Computed values

compound  symmetry  theory  result
Al3PAs2  P3m1  DFT (LDA)  unit cell volume 129.5 Å³; number of formula units Z 1; volume per atom 21.59 Å³
GdSc3B4O12  No. 2  DFT (r2SCAN)  unit cell volume 212.0 Å³; number of atoms in the cell 20; volume per atom 10.60 Å³
Pt2MnCr  No. 139  DFT-PBE  unit cell volume (Z = 2) 115.1 Å³
SrC2O5  No. 5  hybrid DFT (HSE06)  conventional cell volume (16 atoms) 224.3 Å³
LiVO3  R-3  DFT-PBEsol  unit cell volume (hexagonal axes) 288.3 Å³; number of formula units Z 6
FeMo4Ti5  No. 123  DFT (r2SCAN)  cell volume V 151.7 Å³; number of atoms in the cell 10
Sr3AsClBr2  P4/mmm  HSEsol  cell volume 230.9 Å³; number of formula units Z 1
Hg2STe  No. 115  DFT (r2SCAN)  cell volume V 122.3 Å³; number of atoms in the cell 4
Ba6Bi2SbBr3  C2/m  DFT-PBEsol  cell volume 984.4 Å³; number of formula units Z 2
Rh3PdSe8  No. 12  r²SCAN+rVV10  cell volume (24 atoms) 468.2 Å³
YLi3Br6  No. 15  r²SCAN+rVV10  unit cell volume 1020 Å³; number of atoms in the cell 40
SnSr2S3F2  No. 62  r²SCAN+D3  unit cell volume 661.1 Å³; number of formula units Z 4
Ga2InSr6Si3  No. 5  DFT (r2SCAN)  unit cell volume (24 atoms) 727.8 Å³; volume per atom 30.32 Å³
ScGa2B3As6  No. 156  PW91  unit cell volume (12 atoms) 231.5 Å³
B5NPAs3  No. 44  GFN1-xTB (tight binding)  volume of the conventional unit cell (20 atoms) 228.7 Å³
corundum-type Cr2O3  -  DFT (r2SCAN)  unit cell volume (hexagonal axes, Z = 6) 289.2 Å³; volume per atom 9.640 Å³